crystal, space group, method, result
ordered Zn0.25Cd0.75Te, No. 215, DFT (PBE), cell volume V (8 atoms) 273.0 Å³
Sr5Ti2N6, C2/c, hybrid DFT (HSE06), cell volume V (Z = 4) 956.3 Å³
ordered In0.4Ga0.6P, No. 160, DFT (PBEsol), "cell volume V (hexagonal axes, 30 atoms) 666.0 Å³"
CoRhFeGa, Pmmm, r2SCAN+rVV10, cell volume V 50.16 Å³; number of atoms in the cell 4
CaGeLi2Se4, No. 121, DFT (PBEsol), cell volume V 359.9 Å³; number of atoms in the cell 16; volume per atom 22.49 Å³
AgCuHgS4Sn, No. 82, DFT (r2SCAN), cell volume V 366.7 Å³; number of atoms in the cell 16
Ba8Pd4TeS3, C2/m, PET-OMAD-S+D3(BJ) (machine-learned potential), cell volume V 1018 Å³; number of atoms in the cell 32; volume per atom 31.81 Å³
B2O7Si2, No. 8, r2SCAN+rVV10, cell volume V (22 atoms) 359.0 Å³; volume per atom 16.32 Å³
Co7Mo3Nb3, No. 160, DFT (r2SCAN), cell volume V (hexagonal axes) 502.9 Å³; number of atoms in the cell 39; volume per atom 12.89 Å³
Zr3Ti2N5, Immm, DFT (r2SCAN), cell volume V 221.7 Å³; number of atoms in the cell 20; volume per atom 11.09 Å³
MoW2, No. 12, DFT (r2SCAN), cell volume V (Z = 4) 190.0 Å³
hcp Ba, -, DFT (PBEsol), cell volume V (2 atoms) 115.6 Å³